CsHg2 [Imma] by r2SCAN meta-GGA → unit cell volume 459.7 Å³, number of atoms in the cell 12